DFT results

Crystal  Symmetry  Functional  Result
Ni4Co4Si3Ge  Pm  r²SCAN  unit-cell volume 128.3 Å³; number of atoms in the cell 12
Pt3TiNi2Al9  R3  SevenNet-l3i5 (machine-learned potential)  unit-cell volume (hexagonal axes) 711.4 Å³; number of formula units Z 3